Calculated properties

Q: What does r²SCAN+rVV10 give for the bixbyite-structured Y<sub>2</sub>O<sub>3</sub>(110)/Ag(001) interface?
A: The interface spacing is 2.37 Å.

Task: estimate the HSE06 result for monoclinic Ca<sub>2</sub>LaSe<sub>3</sub> (C2/m, no. 12).
Answer: mean atomic volume 26.8 Å3/atom